First-principles data

DFT (PBEsol) run on SrHg2PAs in P4mm finished: cell volume V = 136.2 Å³, number of formula units Z = 1, volume per atom = 27.23 Å³
WC run on chalcopyrite CuGaSe2 in I-42d finished: volume of the conventional unit cell = 354.9 Å³, number of atoms in the cell = 16, volume per atom = 22.18 Å³
r2SCAN+D4 run on GeS in C2/m finished: conventional cell volume (Z = 8) = 382.1 Å³
r2SCAN meta-GGA run on Ni2TaAl in Fm-3m finished: cell volume (16 atoms) = 209.1 Å³
DFT-LDA run on Mg5ZnS5Se in P2 finished: cell volume V (Z = 1) = 267.7 Å³
r2SCAN+rVV10 run on Mn3GeTe in P4/nmm finished: unit-cell volume (10 atoms) = 217.6 Å³, volume per atom = 21.76 Å³
r2SCAN-L run on Ag2HfAs2 in P-3m1 finished: volume of the unit cell (Z = 1) = 101.9 Å³
r2SCAN+rVV10 run on K2SiP2 in Ibam finished: unit cell volume (20 atoms) = 532.6 Å³
r2SCAN meta-GGA run on Ni2Cu3Zn4 in C2/m finished: unit cell volume (Z = 2) = 214.9 Å³, volume per atom = 11.94 Å³
r2SCAN+rVV10 run on BiI3-type VBr3 finished: unit-cell volume (hexagonal axes, Z = 6) = 655.2 Å³
DFT (PBE) run on Zr2Ga in I4/mcm finished: unit cell volume (12 atoms) = 245.4 Å³
PET-OMat-S (machine-learned potential) run on ScN in Fm-3m finished: volume of the unit cell (Z = 4) = 92.23 Å³
SevenNet-0 (machine-learned potential) run on BaTeS2 in P-421m finished: unit-cell volume (8 atoms) = 232.7 Å³
DFT (PBEsol) run on CdCuS2 in P3m1 finished: conventional cell volume (4 atoms) = 81.75 Å³
optB88-vdW run on PtRh in P-6m2 finished: unit cell volume (2 atoms) = 30.19 Å³
r2SCAN meta-GGA run on Ba2OsO6 in P-3m1 finished: conventional cell volume (Z = 1) = 128.6 Å³
r2SCAN meta-GGA run on Ta2PdNiSi4 in Pm finished: unit cell volume (8 atoms) = 116.8 Å³
DFT (PBEsol) run on Na2Li2MgZnTe4 in Cm finished: unit cell volume = 530.9 Å³, number of formula units Z = 2, volume per atom = 26.54 Å³
r2SCAN meta-GGA run on Ca3Cu3P2Sb in P-62m finished: unit cell volume = 169.9 Å³, number of atoms in the cell = 9
DFT (PBEsol) run on MoO3 in P4/nmm finished: unit cell volume (Z = 2) = 112.0 Å³
DFT (PBEsol) run on CdSnMg2Te4 in I-4 finished: volume of the unit cell = 580.4 Å³, number of atoms in the cell = 16, volume per atom = 36.28 Å³
r2SCAN+rVV10 run on CuSnSi2O6 in R-3 finished: unit cell volume (hexagonal axes, Z = 6) = 626.1 Å³
HISS run on Pd4Ni4Pt in I4/mmm finished: cell volume = 249.6 Å³, number of atoms in the cell = 18, volume per atom = 13.87 Å³
DFT-LDA run on W3Mo in P2/m finished: cell volume V = 61.59 Å³, number of formula units Z = 1, volume per atom = 15.40 Å³
HSE06 hybrid DFT run on GaAl4P2Sb2As in C2 finished: cell volume (40 atoms) = 967.5 Å³
r2SCAN meta-GGA run on HoNi5Si3 in Pnma finished: conventional cell volume = 457.2 Å³, number of formula units Z = 4, volume per atom = 12.70 Å³
DFT-LDA run on NbHfS4 in P-3m1 finished: unit-cell volume (Z = 1) = 113.4 Å³
r2SCAN meta-GGA run on Ni4CrSe8 in F-43m (remark: not the ground state; doubtful: the cells may be in different spin or electronic states, so their differences needn't come from the stated change) finished: volume of the unit cell = 1037 Å³, number of atoms in the cell = 52
DFT-LDA run on CsNaPo in P4/nmm finished: conventional cell volume = 236.3 Å³, number of formula units Z = 2
r2SCAN+rVV10 run on ScGaHfO5 in P-1 finished: unit cell volume = 350.1 Å³, number of atoms in the cell = 32
rVV10 run on C10H12N2Se4 in P-1 finished: unit cell volume (Z = 1) = 334.2 Å³
PET-OMat-S (machine-learned potential) run on C15 HfMo2 finished: unit cell volume = 433.3 Å³, number of atoms in the cell = 24